{"compound": "ZnGdAsO", "space_group": "P4/nmm", "method": "r2SCAN", "formation energy per atom [eV/atom]": -2.00}
{"compound": "Rb2GeSi3O9", "space_group": "P6_3/m", "system": "conduction electrons", "method": "r2SCAN + spin-orbit coupling", "maximum power factor divided by relaxation time at room temperature [×10¹⁰ W/(m K² s)]": 2.8, "maximum power factor divided by relaxation time at 600 K [×10¹⁰ W/(m K² s)]": 7.5, "maximum power factor divided by relaxation time at 900 K [×10¹⁰ W/(m K² s)]": 14}
{"compound": "Ni3Zn2P", "space_group": "R-3m", "method": "r2SCAN", "EFG tensor eigenvalue Vzz for Ni [×10²¹ V/m²]": 4.84, "electric field gradient asymmetry η at the nickel nucleus": 0.48, "absolute value of the nuclear quadrupole coupling constant of nickel [MHz]": 19.0, "maximum nickel nuclear quadrupole resonance (NQR) frequency [MHz]": 9.83, "EFG tensor eigenvalue Vzz for Zn [×10²¹ V/m²]": -5.12, "electric field gradient asymmetry η at the zinc nucleus": 0.00}
{"compound": "AlW2MoO8", "space_group": "P2/c", "method": "r2SCAN+U and HSE06", "strongest infrared line wavenumber [1/cm]": 317, "IR intensity of the most intense mode [km/mol]": 2008, "sum of IR intensities [km/mol]": 14466, "maximum polar-mode LO frequency ωLO [1/cm]": 824}
{"compound": "CdSnO3", "space_group": "R-3", "system": "on the lattice of MgSnO3", "method": "PBEsol", "average nearest-neighbor distance [angstrom]": 2.012, "Cd-site bond length averaged over the 6 nearest neighbours [angstrom]": 2.223}
{"compound": "Ta5Nb3", "space_group": "P4/mmm", "system": "-0.75% biaxial strain in the (001) plane", "method": "SevenNet-l3i5 (machine-learned potential)", "ΔE vs. the undeformed cell [meV atom⁻¹]": 1.073, "average in-plane stress (tensile positive) [GPa]": -1.252}
{"compound": "LaRu2Ge2", "space_group": "I4/mmm", "method": "PBEsol", "atomic volume [A^3/atom]": 18.3}
{"compound": "SnAu2Ag8", "space_group": "C2/m", "method": "r2SCAN", "interband contribution to ε2 at 3 eV": 4.8, "interband contribution to ε2 at 5 eV": 3.8}